When YRh<sub>2</sub>(110) on a CuBS<sub>2</sub>(101) substrate is calculated with r²SCAN+rVV10 (remark: this method failed a lab check: work of separation), the work of interfacial separation is 2.33 J/m2.
We ran r²SCAN+rVV10 on I-4 ZnGa2Se4(100) on I-42d CuInSe2(103) and found that its work of interfacial separation is 0.470 J/m2, its closest atomic contact across the interface is 2.39 Å and its dipole-induced potential shift at the interface is 0.00724 eV.
When Fm-3m TiN(100) on Fm-3m TbN(100) is calculated with r²SCAN+rVV10 (remark: this method failed a lab check: work of separation), the work of interfacial separation is 1.17 J/m2.
We ran r²SCAN+rVV10 on TiSi(110) on a TbMg(100) substrate and found that its work of interfacial separation is 2.69 J/m2, its closest atomic contact across the interface is 2.72 Å and its ΔΦ (film relative to the substrate) is 1.24 eV.
We ran r²SCAN+rVV10 on SrCl<sub>2</sub>(110) on a ZrS<sub>3</sub>(001) substrate and found that its work of interfacial separation is 0.301 J/m2, its closest atomic contact across the interface is 3.26 Å and its dipole-induced potential shift at the interface is 0.0259 eV.
We ran r²SCAN+rVV10 on FeAl<sub>6</sub>(001) on a Bi<sub>2</sub>O<sub>2</sub>S(110) substrate (remark: this method failed a lab check: work of separation) and found that its work of interfacial separation is 2.28 J/m2.
When ZnTe(110) on a CaSe(100) substrate is calculated with r²SCAN+rVV10, the work of interfacial separation is 0.390 J/m2, the closest atomic contact across the interface is 2.55 Å and the dipole-induced potential shift at the interface is 0.938 eV.
When ZrSi(010) on a cubic CdSe(100) substrate is calculated with r²SCAN+rVV10 (remark: this method failed a lab check: work of separation), the work of interfacial separation is 1.45 J/m2.
When FeNi<sub>3</sub>(111) on a TaSi<sub>2</sub>(0001) substrate is calculated with r²SCAN+rVV10, the work of interfacial separation is 4.75 J/m2, the closest atomic contact across the interface is 2.28 Å and the ΔΦ (film relative to the substrate) is 1.03 eV.
We ran r²SCAN+rVV10 on KN<sub>3</sub>(112) on a Bi<sub>2</sub>GeO<sub>5</sub>(110) substrate and found that its work of interfacial separation is 0.647 J/m2, its closest atomic contact across the interface is 2.45 Å and its dipole-induced potential shift at the interface is -0.0238 eV.
We ran r²SCAN+rVV10 on Cu<sub>2</sub>ZnGeSe<sub>4</sub>(001) on a CaMg<sub>2</sub>Bi<sub>2</sub>(0001) substrate and found that its work of interfacial separation is 0.77 J/m2 and its closest atomic contact across the interface is 2.59 Å.
We ran r²SCAN+rVV10 on CaO<sub>2</sub>(001) on an InGaAs<sub>2</sub>(112) [zincblende (110)] substrate and found that its work of interfacial separation is 0.676 J/m2, its closest atomic contact across the interface is 1.72 Å and its dipole-induced potential shift at the interface is 0.125 eV.